Calculated properties

formula  symmetry  functional  remark  total spin moment per formula unit [μB]
La3Y2Al3O12  Ia-3d  hybrid DFT (HSE06)  -  0.00
Sn₃ThN  #129  r2SCAN+rVV10  -  0.00
Ru2Rh4CoPtAl8  I4mm  DFT (r2SCAN)  another spin order may be lower  0.83
LaSr₂O₃  #166  DFT (r2SCAN)  -  0.00
NbSe₃ (niobium triselenide)  #11  rev-vdW-DF2  -  0.00
Mo₃Co₅  #123  DFT-PBEsol  not the ground state; doubtful: the run may have ended in a false, metastable or unconverged electronic or spin state  0.8
Pd3B2  C2/m  DFT (r2SCAN)  -  0.00
Ni₂Co₇  #162  DFT (r2SCAN)  -  14.20
CuCoMgO₃  #31  DFT (LDA)  doubtful; another spin order may be lower  2.13
Nb4C3S  P63/mmc  DFT (r2SCAN)  -  0.00
Ca8Mn2Se3S7  R-3m  r2SCAN+rVV10  -  0.00
ZnMn  #221  DFT-PBE  other calculations of this phase find no net moment  2.76
Nb3Co3Ge2Si  P-62m  revPBE  another spin order may be lower  1.47
RbFeMo₂O₈ (rubidium iron molybdate)  #164  revPBE+D3  D3 may have made this false; in its own antiferromagnetic order  0.00
TiIn₈Sc₇Se₁₆  #12  HSEsol  -  1.00
Ni5CuGa2  R-3m  DFT (r2SCAN)  -  0.00
VO(OH)₂ (vanadyl hydroxide)  #15  r2SCAN+rVV10  -  0.00
ZnBe3Te4  P-43m  hybrid DFT (HSE06)  -  0.00
CoMnLa₂Ge₂  #115  DFT-PBEsol  doubtful; another spin order may be lower  1.39
Sc3ZrO  P4/mmm  r2SCAN+rVV10  -  0.00
SnPtZr₆  #200  DFT (r2SCAN)  -  0.00
RhLa₄Ge₃  #25  DFT (r2SCAN)  -  0.76
Zr₃TeO₈  #1  DFT (r2SCAN)  -  0.00
Mn5Si3-type Y₅Si₃  -  DFT (r2SCAN)  -  0.00